WAlO<sub>4</sub> in I4<sub>1</sub>md was studied in r²SCAN, where its largest atomic magnetic moment equals 0.40 Bohr magnetons, its J<sub>s</sub> equals 0.00 T and its E(lowest non-FM order) − E(FM) equals -9 meV per magnetic atom.
Within HSE, henmilite Ca2Cu[B(OH)4]2(OH)4 in P-1 is found to have a computed min. direct gap of 5.26 eV.
Pd<sub>13</sub>Mg<sub>4</sub>La<sub>6</sub> in Im-3m was studied in r²SCAN, where its shortest Mg–Pd distance equals 2.73 Å and its shortest La–Pd distance equals 3.00 Å.
Within r2SCAN+rVV10 with HSE06 band edges, P4<sub>2</sub>/mnm tantalum dioxide (100) on Cmcm barium zinc oxysulfide (010) (remark: this method failed a lab check: a barrier's change between two metals on one substrate) is found to have a Schottky barrier height for electrons of 0.787 eV and a Schottky barrier height for holes of 2.59 eV.
ZnAu<sub>2</sub>Sr<sub>2</sub>Si<sub>5</sub> in Amm2 (ε_[100] = -0.5%, uniaxial) was studied in r²SCAN, where its lowest optical phonon frequency at Γ (imaginary shown as negative) equals 69.50 cm⁻¹.
Within r2SCAN+U, NiPbSr<sub>2</sub>O<sub>5</sub> in Cmc2<sub>1</sub> is found to have an unsigned on-site spin magnetic moment (Ni, w/ SOC) of 1.62 Bohr magnetons.
Within r²SCAN, ZnPb<sub>2</sub>SeF<sub>4</sub> in Imm2 is found to have a density ρ of 6.99 g/cm^3, a ΔE vs. competing phases of 23 meV/atom and a cohesive energy per atom of 3.75 eV per atom.
Within r2SCAN+U+rVV10 shifted to the HSE06 gap, C<sub>5</sub>H<sub>12</sub>MnN<sub>2</sub>O<sub>9</sub> in P-1 is found to have a refractive index extrapolated to infinite wavelength of 1.62, a high-frequency dielectric constant of 2.63, a RI at 589 nm of 1.65, a long-wavelength Δn of 0.253, a Δn(589 nm) of 0.279 and an Abbe value of 33.